1. hexagonal La(0001)/cubic SrTiO3(100) contact: r²SCAN+rVV10 with HSE06 band edges (remark: this method failed a lab check: a barrier's change between two metals on one substrate) electron barrier 0.163 eV, hole barrier 3.17 eV
2. YTiP2 in R-3m: DFT-HSE06 density of states within about 0.2 eV of the Fermi level 0.435 states/eV per atom, mean Fermi velocity 5.365 10⁵ m/s
3. CaTlO6Cl in P312, no. 149: DFT-r2SCAN lowest optical phonon at the zone centre (negative if imaginary) -50.93 cm⁻¹, mean electronic relative permittivity 4.038, long-wavelength refractive index (mean over directions) 2.010
4. Rb3La2PmSe6 in C2/m, no. 12: r²SCAN+rVV10 shifted to the HSE06 gap (remark: 4f levels left out) onset of direct absorption at 1 per μm 3.30 eV, theoretical onset above band gap 0.41 eV, onset of direct absorption at 10 per μm 3.41 eV, direct absorption at 589 nm 0.00 per μm, efficiency of an ideal solar cell 0.5 μm thick by direct absorption 2.0 %
5. Tl6SI4 in P4/mnc, no. 128: r²SCAN+rVV10 theoretical band gap 1.8 eV [experiment: band gap = 2.04 eV]
6. (C3H5ON2)(NO3) in Cc: r²SCAN+rVV10 electron mass (along b) 9.9 m_e, electron mass (at 5° from the normal to the bc plane) 13 m_e, electron mass (at 5° from c) 25 m_e
7. Nb2W in I4/mmm: DFT-r2SCAN bulk modulus 211 GPa
8. RuRh2Au in P4/mmm: DFT-r2SCAN elastic constant (C11) 449 GPa, elastic constant (C12) 128 GPa, elastic constant (C13) 178 GPa, elastic constant (C33) 331 GPa, elastic constant (C44) 108 GPa, elastic constant (C66) 96.4 GPa
9. Pd12CuB4 in Im-3: DFT-r2SCAN interband ε2 (3 eV) 10, interband ε2 (5 eV) 8.1
10. Ag3Al5 in C2/m: DFT-r2SCAN resistivity times mean free path along worst axis 13.2 ×10⁻¹⁶ Ω m²
11. Zn3GaB6PO12 in R3m, no. 160: DFT-r2SCAN refractive indices for light polarised (across c) 1.862, refractive indices for light polarised (along c) 1.880
12. VFeRhPd in P4mm, no. 99: DFT-r2SCAN largest spin moment within a sphere 3.34 μB
13. Ba2Er2O5 in C2/m, +2.25% biaxial strain in the (010) plane, other dimensions held: rigid-ion Morse (force field) energy relative to the unstrained cell 10.39 meV/atom, mean in-plane stress, positive in tension 4.105 GPa
14. ScPt2In2 in Pmmn, no. 59: DFT-r2SCAN states at the Fermi level 0.46 per eV per atom
15. perovskite BaHfS3: DFT-r2SCAN (remark: without LO-TO splitting) top optical phonon 434 cm⁻¹
16. PdAl2 in Pnma, no. 62: DFT-r2SCAN field gradient Vzz (Pd) 5.27 ×10²¹ V/m², field gradient's asymmetry (Pd) 0.43, quadrupole coupling size (Pd) 84.1 MHz, highest NQR line (Pd) 24.4 MHz